PBEsol gives RhScSb in F-43m, no. 216 a volume of the conventional unit cell of 243.1 Å³ and a number of formula units Z of 4.
r2SCAN+rVV10 predicts that CsUSe3 in Pm-3m has a volume of the conventional unit cell of 162.2 Å³, a number of formula units Z of 1 and a volume per atom of 32.43 Å³.
r2SCAN gives Al4CuCo2Rh in R-3m, no. 166 a volume of the conventional unit cell (hexagonal axes) of 292.8 Å³ and a number of atoms in the cell of 24.
PET-OMat-S (machine-learned potential) gives beta-quartz GeO2 in P6222 a volume of the conventional unit cell (9 atoms) of 151.1 Å³.
r2SCAN gives H-phase AlTi2C a volume of the conventional unit cell (Z = 2) of 110.9 Å³.
MACE-MPA-0 (machine-learned potential) predicts that Pb2Sn2Au2Sr3 in Cm, no. 8 has a volume of the conventional unit cell (18 atoms) of 546.5 Å³.
PBEsol gives Ni2CoFe5 in I4/mmm, no. 139 a volume of the conventional unit cell of 174.6 Å³ and a number of atoms in the cell of 16.
SevenNet-l3i5 (machine-learned potential) gives CeNiAl in P-62m a volume of the conventional unit cell of 166.2 Å³, a number of atoms in the cell of 9 and a volume per atom of 18.47 Å³.
r2SCAN+rVV10 gives Ni2P2S3Se3 in R3, no. 146 a volume of the conventional unit cell (hexagonal axes) of 598.1 Å³ and a number of formula units Z of 3.
r2SCAN gives ZnIr2Ba2 in Immm, no. 71 a volume of the conventional unit cell of 250.0 Å³ and a number of formula units Z of 2.
r2SCAN predicts that Pd2GeSi in P4mm has a volume of the conventional unit cell (4 atoms) of 59.92 Å³ and a volume per atom of 14.98 Å³.
r2SCAN+rVV10 predicts that Li2KAs in R-3m, no. 166 has a volume of the conventional unit cell (hexagonal axes) of 278.8 Å³, a number of atoms in the cell of 12 and a volume per atom of 23.23 Å³.